With DFT (r2SCAN), we obtain for La3NiAg (C2/m) a ρλ product along the least favorable axis of 31.1 ×10⁻¹⁶ Ω m².
With DFT (r2SCAN), we obtain for YSc2NiCu2Al3 (No. 38) a Drude plasma frequency of 4.14 eV, a r.m.s. Fermi speed of 4.00 ×10⁵ m/s, a resistivity–mean free path product (ρλ) of 12.2 ×10⁻¹⁶ Ω m², an ωp,min of 3.72 eV, a maximum plasma frequency of 4.62 eV and a ρλ product along the best axis of 8.96 ×10⁻¹⁶ Ω m².
Calculations on electrons in the conduction band of As2SO6 (No. 18) with r2SCAN with spin–orbit coupling yield a S (600 K, doping 1e+18 cm⁻³) of -760 μV/K, a S (600 K, doping 1e+19 cm⁻³) of -562 μV/K, a S (600 K, doping 1e+20 cm⁻³) of -366 μV/K and a S (600 K, doping 1e+21 cm⁻³) of -185 μV/K.
With r2SCAN+rVV10, we obtain for Y4S3 (No. 166) a formation enthalpy of -1.97 eV per atom.
With DFT (LDA), we obtain for MgZn4S3Se2 (R3m) a hole effective mass (harmonic mean over directions) of 0.362 m_0.
Calculations on CaTiIr (No. 129) with DFT (r2SCAN) yield an elastic constant C11 of 102 GPa, an elastic constant C12 of 89.6 GPa, an elastic constant C13 of 58.6 GPa, an elastic constant C33 of 63.7 GPa, an elastic constant C44 of 16.3 GPa and an elastic constant C66 of 37.0 GPa.
With r2SCAN+rVV10 with HSE06 band edges, we obtain for a tellurium monovacancy (V_Te) in Ag2Al2Te3Se (No. 5) (2a position with (x, y, z) = (0, 0.71, 0)) a transition level ε(+2/0) measured from the VBM of 0.36 eV, a transition level ε(+2/0) measured down from the CBM of 1.71 eV, a transition level ε(0/-1) measured from the VBM of 1.32 eV, a transition level ε(0/-1) measured down from the CBM of 0.75 eV, a transition level ε(-1/-2) measured from the VBM of 1.61 eV and a transition level ε(-1/-2) measured down from the CBM of 0.46 eV.
Calculations on CsPd2F5 (Imma) with r2SCAN shifted to the HSE06 gap yield a real part of the refractive index for E ∥ a at 589 nm of 1.78, a nb(589 nm) of 1.89 and a refractive index along the c axis at 589 nm of 1.87.
With DFT (r2SCAN), we obtain for Ba3Pd7C2 (No. 166) a formation enthalpy of -0.21 eV per atom.
With DFT (r2SCAN), we obtain for CaPd2Al9 (No. 141) a principal EFG component Vzz at the Ca site of -0.53 ×10²¹ V/m², an electric field gradient asymmetry η at the calcium nucleus of 0.00, a magnitude of e²qQ/h at the Ca site of 0.526 MHz, a position of the highest-frequency peak in the calcium NQR spectrum of 0.113 MHz, a principal EFG component Vzz at the Pd site of 1.78 ×10²¹ V/m² and an electric field gradient asymmetry η at the palladium nucleus of 0.48.
Calculations on MgCu4Al (No. 216) with PET-OMat-S (machine-learned potential) yield a frequency of the lowest Γ-point optical mode (negative values denote imaginary frequencies) of 71.62 cm⁻¹.
Calculations on N on O's site in ScO2 (C2/m) (site 4i at 0.4 0 0.55, in equilibrium with the phases into which the crystal would decompose) with r2SCAN with HSE06 band edges (remark: further charges may be stable) yield an E_form at the VBM (q = +3) of 2.09 eV, an E_form at the VBM (q = +1) of 2.22 eV, an E_form at the VBM (q = 0) of 4.20 eV and an E_form at the VBM (q = -1) of 6.70 eV.